Calculations on Ni₄CoO₅ [I4/m] with derived from harmonic phonons (r2SCAN+U, with PBEsol+U's Born charges) yield a harmonic heat capacity per volume at 298 K by r2SCAN+U of 3.63 MJ/(m³·K).
Calculations on layered LiCrO₂ with derived from harmonic phonons (r2SCAN+U, with PBE+U's Born charges) yield a harmonic heat capacity per volume at 298 K by r2SCAN+U of 3.46 MJ/(m³·K).
With derived from harmonic phonons (r2SCAN+U, with PBEsol+U's Born charges), we obtain for spinel CoCr2O4 [Fd-3m] a harmonic heat capacity per volume at 298 K by r2SCAN+U of 2.87 MJ/(m³·K).
Calculations on quadruple perovskite CaCu₃Mn₄O₁₂ [Im-3] with r2SCAN+U yield a harmonic heat capacity per volume at 298 K by r2SCAN+U of 3.30 MJ/(m³·K).